orthorhombic BaHo2CoO5 (Pnma, #62) by r²SCAN+U → VB1–VB2 splitting in the spin channel of the VBM 0.00 eV
trigonal zinc fluorozirconate (ZnZrF6) (P-31c, #163), at the lattice parameters of ZnTiF6 by HSE06+BSE → exciton binding energy (lowest direct state) 1.991 eV, lowest dipole-allowed exciton energy 6.381 eV, real part of the complex refractive index at 589 nm with excitonic effects 1.607
orthorhombic (O2)RuF5 (Immm, #71) by DFT-HSE06 → computed lowest direct bandgap 0.08 eV
ZnMn3O7 (R-3) by r²SCAN+U → vibrational free energy at 50 K 79 meV atom⁻¹, vibrational free energy at 100 K 78 meV atom⁻¹, vibrational free energy at 200 K 73 meV atom⁻¹, vibrational free energy at 298 K 61 meV atom⁻¹, vibrational free energy at 600 K -9 meV atom⁻¹, vibrational free energy at 1000 K -155 meV atom⁻¹
cubic MnRuFeAl (F-43m, #216) by optPBE-vdW (remark: not the ground state) → average volume per atom 12.5 Å³/atom
orthorhombic ZnSnF4 (Pnna, #52) by DFT-HSE06 → computed lowest direct bandgap 3.90 eV
orthorhombic La3ON2 (Immm, #71) by DFT-r2SCAN → N(E_F) 0.24 per eV per atom
WNi14Cu (P4/mmm) by r²SCAN + SOC → m_L(Cu) with spins along the c direction -0.002 Bohr magnetons, copper orbital moment m_orb for S ∥ a 0.002 Bohr magnetons
cubic sodium tetraselenophosphate by DFT-HSE06 → computed energy band gap 2.21 eV
tetragonal SrGa4(101)/hexagonal SrP(10-10) by r²SCAN+rVV10 (remark: this method failed a lab check: work of separation) → ideal work of separation 1.44 J/m²
monoclinic AgBi2TeO8 (C2/m, #12) by DFT-r2SCAN → CIELAB lightness L* 48, a* coordinate in CIELAB color space -1, b* (CIELAB color) 4, colour coordinate C* (CIELAB) 4
monoclinic Pd2P4S11O (P2, #3) by MACE-MPA-0 (machine-learned potential) → incompressibility 23 GPa
HfZr2Co3Zn3In3 (Imm2) by AM05 (remark: doubtful: it includes the strain energy of another functional's geometry) → enthalpy of mixing ΔH_mix from the F-43m end members ZrCoZnIn and HfCoZnIn -0.508 meV atom⁻¹
orthorhombic Sc2S2Se (Immm, #71) by PET-MAD-S 1.6 (machine-learned potential) → polycrystalline shear modulus in the Voigt-Reuss-Hill approximation 38.45 GPa, modulus of elasticity (Hill average) 93.94 GPa, Poisson's ratio (Voigt–Reuss–Hill average) 0.222, speed of sound (longitudinal, polycrystalline) 5.638 km/s, transverse sound velocity v_t of the polycrystalline aggregate 3.372 km/s, θ_D^el 391.3 K
monoclinic ZrTaPt4 (C2/m, #12) by DFT-r2SCAN → worst-axis resistivity scaling figure of merit ρ_0 × λ 23.1 ×10⁻¹⁶ Ω m²
trigonal RbPbScBr6 (P-31c, #163) by r²SCAN+rVV10 → ab-plane hole mass 7.9 m₀, m*_h,∥c 12 m₀